PBEsol predicts that trigonal Zn3MgO4 (P3m1) has a conventional cell volume of 94.89 Å³, a number of formula units Z of 1 and a volume per atom of 11.86 Å³.

PET-MAD-S 1.6 (machine-learned potential) predicts that tetragonal SnPb (I-4m2) has a cell volume V (4 atoms) of 121.0 Å³.

r2SCAN predicts that tetragonal BiIn2Sb (P-4m2) has a volume of the conventional unit cell (Z = 1) of 147.5 Å³ and a volume per atom of 36.88 Å³.

r2SCAN+rVV10 predicts that CdTeBr6 (C2/m) has a volume of the conventional unit cell of 499.4 Å³ and a number of atoms in the cell of 16.